- Sc8GeP3Te4 (space group R-3m): DFT-r2SCAN optical reflectivity R at 450 nm 33 %, optical reflectivity R at 550 nm 34 %, optical reflectivity R at 633 nm 38 %, optical reflectivity R at 650 nm 38 %
- C7H7MgNO6 (space group C2/c), electrons in the conduction band: r2SCAN with spin–orbit coupling peak thermoelectric power factor per relaxation time at 300 K 8.6 ×10¹⁰ W/(m K² s), peak thermoelectric power factor per relaxation time at 600 K 13 ×10¹⁰ W/(m K² s), peak thermoelectric power factor per relaxation time at 900 K 13 ×10¹⁰ W/(m K² s)
- CsAlP2Se4S3 (space group C2): r2SCAN+rVV10 energy above hull (E_hull) 5 meV per atom, E_coh 3.53 eV atom⁻¹, D_calc 3.56 g/cm3
- Sr2(O2)F2 (space group C2/m): derived from a search for surface states (r2SCAN) (remark: may differ on a face or cut of like energy) surface-to-bulk band gap ratio (semilocal DFT) 96 %
- silicon dioxide (space group P213): DFT-r2SCAN energy above hull (E_hull) 11 meV per atom, E_coh 6.46 eV atom⁻¹, D_calc 2.24 g/cm3; vs measured: SiO2 (phase not stated): cohesive energy 6.43 eV per atom (heats of formation), density 2.65 g/cm³ (crystalline)
- Cs2MgVF6 (space group Fm-3m): r2SCAN+U energy above hull (E_hull) 26 meV per atom, D_calc 4.98 g/cm3
- TeOF2 (space group P21), O vacancy, site 2a at 0.2 0.54 0.94, in the growth that favours it most: r2SCAN+rVV10 with HSE06 band edges (remark: further charges may be stable) formation energy with the Fermi level at midgap 0.97 eV
- Sr3Pd2In9 (space group Immm): DFT-r2SCAN hyperbolic bandwidth 0.00 eV, ⟨ε2^inter⟩ (800–2500 nm) 45
- monoclinic barium orthotitanate, substitutional Al on the Ti site: DFT-HSE06 emission bandwidth at 300 K for electron capture by a center of charge 0 0.69 eV
- Cu2AuNbTe4 (space group P-42m), carriers: holes: a model fitted to full electron-phonon transport (PBEsol, on bands fitted to HSE06's, with spin-orbit coupling) optimised power factor S²σ for hole doping (directional mean, model calibrated on full matrix elements) 34 μW/(cm K²)
- MgCdSi2As4 (space group I-4), H at an interstitial site: the study of a defect (r2SCAN, against HSE06's band edges) defect formation enthalpy at mid-gap EF under the growth conditions most favourable to the defect 1.71 eV
- melt-quenched amorphous La2Si2O7, substitutional C on the O site: DFT-HSE06 (remark: this method failed its lab check; a learned potential made the glass) standard deviation of the thermodynamic transition level ε(+2/-1) with respect to the VBM, over sites 0.28 eV